First-principles data

formula; space group; functional; remark; result
Ag2Au4Ga3Al3O12; C2/m; r²SCAN; no self-trapped carrier was found; E_ST (electron) 0.00 eV
TaIrO4; I41md; r²SCAN; -; "E_ST (electron) 0.13 eV; electron polaron level depth (E_CBM − ε_pol) 0.84 eV"
Al2Ag3Si3BO12; Cc; r²SCAN; -; "E_ST (electron) 1.55 eV; electron polaron level depth (E_CBM − ε_pol) 3.07 eV; depth of the small electron polaron state localised on silver 3.07 eV"
ZnYF5; C2/c; r²SCAN; -; "E_ST (electron) 0.95 eV; electron polaron level depth (E_CBM − ε_pol) 4.63 eV"